Calculated properties

1. Cu₅Zn₂ [C2/c, #15]: r²SCAN DOS at E_F 0.24 per eV per atom
2. IrPdSi₂ [Pmc2₁, #26]: r²SCAN DOS at E_F 0.20 per eV per atom
3. WFe4Al3 [P4/mmm]: r²SCAN DOS at E_F 0.51 per eV per atom
4. Pd12SnSb3 [P4/mmm]: r²SCAN DOS at E_F 0.64 per eV per atom
5. BaIrSn [P2₁/c, #14]: r²SCAN DOS at E_F 0.50 per eV per atom
6. GaLaZn₁₁ [C2/m, #12]: r²SCAN DOS at E_F 0.23 per eV per atom
7. RhZn₂ [Pnma, #62]: r²SCAN DOS at E_F 0.32 per eV per atom
8. GaIr₄TiZn₂ [P4/mmm, #123]: r²SCAN DOS at E_F 0.18 per eV per atom
9. AlPd₆Sc₅ [Immm, #71]: r²SCAN DOS at E_F 0.55 per eV per atom
10. ErGeIr [Pnma, #62]: r²SCAN DOS at E_F 0.30 per eV per atom
11. BiPTe₂Y₄ [P2/m, #10]: r2SCAN+rVV10 DOS at E_F 0.41 per eV per atom
12. Ag₁₅Ba₂Ga₂ [R-3m, #166]: r²SCAN DOS at E_F 0.40 per eV per atom
13. Ba₃GaMg [Cmcm, #63]: r2SCAN+rVV10 DOS at E_F 0.62 per eV per atom
14. Cu₁₅La₂Pd₂ [R-3m, #166]: r²SCAN DOS at E_F 0.31 per eV per atom
15. AuMgZn₄ [Cmcm, #63]: r²SCAN DOS at E_F 0.30 per eV per atom
16. CuGa₅Sc₆ [Cmmm, #65]: r²SCAN DOS at E_F 0.53 per eV per atom
17. PdPtRh₂ [P4mm, #99]: r²SCAN DOS at E_F 1.50 per eV per atom
18. AlRu₄Zr₃ [R-3m, #166]: r²SCAN DOS at E_F 0.38 per eV per atom
19. RaNiH4 [Cmcm]: r²SCAN DOS at E_F 0.032 per eV per atom
20. B₄LaNb [P6/mmm, #191]: r²SCAN DOS at E_F 0.16 per eV per atom
21. Nb₂TaW [P4/mmm, #123]: r²SCAN DOS at E_F 1.07 per eV per atom
22. AgGa₃La₂ [Fmmm, #69]: r²SCAN DOS at E_F 0.68 per eV per atom
23. Ag₂La₈Rh [C2/m, #12]: r²SCAN DOS at E_F 1.10 per eV per atom
24. AgAl₄La [C2/m, #12]: r²SCAN DOS at E_F 0.32 per eV per atom